| formula | symmetry | method | result |
|---|---|---|---|
| Hf7Ir(P2O7)8 | P1 | r²SCAN | unit cell volume (80 atoms) 1138 Å³ |
| ScAl2 intermetallic | P6/mmm | r²SCAN | unit cell volume 54.57 Å³; number of atoms in the cell 3 |
| TaNb3Zn8 | P3m1 | r²SCAN | unit cell volume 176.3 Å³; number of formula units Z 1 |
| Ag2CaTiO4 (silver calcium titanium oxide) | Pnnm | PBE | unit cell volume 229.6 Å³; number of atoms in the cell 16; volume per atom 14.35 Å³ |
| Sc2ZrN3 (scandium zirconium nitride) | I4/mmm | PBEsol | unit cell volume 136.1 Å³; number of atoms in the cell 12 |
| ordered Mo0.5W1.5Ta | Amm2 | r²SCAN | unit cell volume (12 atoms) 197.0 Å³; volume per atom 16.42 Å³ |
| BaIrSnGe (barium iridium tin germanide) | P4/nmm | r2SCAN+D3(BJ) | unit cell volume 212.6 Å³; number of atoms in the cell 8 |
| niobium(V) oxytriiodide | C2 | r2SCAN+rVV10 | unit cell volume (20 atoms) 626.0 Å³; volume per atom 31.30 Å³ |
| LiIrCdH6 (lithium iridium cadmium hydride) | F-43m | r²SCAN | unit cell volume 312.5 Å³; number of atoms in the cell 36 |
| 2H-tungsten(IV) sulfide | - | optB88-vdW | unit cell volume 110.3 Å³; number of formula units Z 2 |
| La3AlO (lanthanum aluminum oxide) | Pm-3m | PET-OMAD-S (machine-learned potential) | unit cell volume (Z = 1) 125.5 Å³; volume per atom 25.09 Å³ |
| Ni6PdSi | P4/mmm | r²SCAN | unit cell volume (Z = 1) 88.64 Å³ |
| platinic oxide | Pa-3 | PET-MAD-S 1.6 (machine-learned potential) | unit cell volume (12 atoms) 119.2 Å³; volume per atom 9.931 Å³ |
| Cu2SnCl6 (copper tin chloride) | R-3 | r2SCAN+rVV10 | unit cell volume (hexagonal axes) 605.1 Å³; number of formula units Z 3 |
| SrCd2Ag3 intermetallic | P6/mmm | r²SCAN | unit cell volume (6 atoms) 137.1 Å³ |
| Bi2Se (bismuth selenide) | P-3m1 | r2SCAN+D3(BJ) | unit cell volume 370.4 Å³; number of atoms in the cell 12; volume per atom 30.87 Å³ |
| VMoN2 (vanadium molybdenum nitride) | P63/mmc | PBE | unit cell volume 74.57 Å³; number of atoms in the cell 8 |
| Cr6InP | Pm-3 | r2SCAN+rVV10 | unit cell volume (Z = 1) 98.14 Å³ |
| Ga2AlP3 (gallium aluminum phosphide) | Cm | PBE | unit cell volume (24 atoms) 509.7 Å³ |
| NbMo2 intermetallic | I4/mmm | rev-vdW-DF2 | unit cell volume 98.76 Å³; number of formula units Z 2 |
| nickel | - | MACE-MPA-0 (machine-learned potential) | unit cell volume (4 atoms) 43.66 Å³ |
| β-Ga2O3 | C2/m | PBEsol | unit cell volume 211.2 Å³; number of formula units Z 4 |
| baddeleyite (zirconium oxide) | - | PET-MAD-S 1.6 (machine-learned potential) | unit cell volume (Z = 4) 141.7 Å³ |
| L11 PtCu | R-3m | PBEsol | unit cell volume (hexagonal axes) 80.39 Å³; number of formula units Z 3 |